AMSET (on r²SCAN's bands) gives GeInTe3 [P-31m, trigonal] a mobility of electrons in the cell of 86.9 cm²/(V s) and a mobility of holes in the cell of 199.2 cm²/(V s).